Simulation summary

crystal & space group & method & remark & result \\
\hline
MnRu2Bi & Fm-3m & DFT-r2SCAN & another spin order may be lower & total magnetic moment per formula unit 4.15 μB \\
titanium monohydride & No. 194 & DFT-r2SCAN & the magnetic order is undecided & magnetic moment 0.51 μB/formula unit \\
Au$_{3}$BSe$_{3}$ & No. 161 & r2SCAN+rVV10 & - & magnetic moment 0.00 μB/formula unit \\
KNi3SbO6 & C2/m & r2SCAN+U & the magnetic order is undecided & net moment per formula unit 2.00 μB \\